First-principles data

F-43m CdS(110) on P21/m HfS3(001) / r2SCAN+rVV10 with HSE06 band edges / valence band discontinuity ΔE_v (positive if higher in CdS) 0.17 eV / conduction band discontinuity ΔE_c (positive if higher in CdS) 0.34 eV
P3121 Se(10-10) on P42/mnm GeO2(101) / r2SCAN+rVV10 with HSE06 band edges / valence band discontinuity ΔE_v (positive if higher in Se) 2.27 eV / conduction band discontinuity ΔE_c (positive if higher in Se) 0.0995 eV
cubic RbGeI3(100)/cubic Si(100) heterostructure / r2SCAN+rVV10 with HSE06 band edges / valence band discontinuity ΔE_v (positive if higher in RbGeI3) 1.00 eV / conduction band discontinuity ΔE_c (positive if higher in RbGeI3) 0.245 eV
rhombohedral RbPrSe2(10-14)/hexagonal MoTe2(0001) heterostructure / r2SCAN+rVV10 with HSE06 band edges (remark: 4f levels left out) / valence band discontinuity ΔE_v (positive if higher in RbPrSe2) 0.00 eV / conduction band discontinuity ΔE_c (positive if higher in RbPrSe2) 1.31 eV
cubic Ge(100)/tetragonal BaWO4(001) heterostructure / r2SCAN+rVV10 with HSE06 band edges / valence band discontinuity ΔE_v (positive if higher in Ge) 4.93 eV / conduction band discontinuity ΔE_c (positive if higher in Ge) -0.618 eV
cubic GaP(110)/cubic RuSi(110) heterostructure / r2SCAN+rVV10 with HSE06 band edges / valence band discontinuity ΔE_v (positive if higher in GaP) -0.981 eV / conduction band discontinuity ΔE_c (positive if higher in GaP) 0.536 eV
cubic SiGe(110)/chalcopyrite MgGeP2(110) heterostructure / r2SCAN+rVV10 (remark: not checked against measurements) / valence band discontinuity ΔE_v (positive if higher in SiGe) 1.19 eV
rhombohedral SrCN2(01-12)/spinel ZnAl2S4(110) heterostructure / r2SCAN+rVV10 with HSE06 band edges / valence band discontinuity ΔE_v (positive if higher in SrCN2) 0.93 eV / conduction band discontinuity ΔE_c (positive if higher in SrCN2) 1.93 eV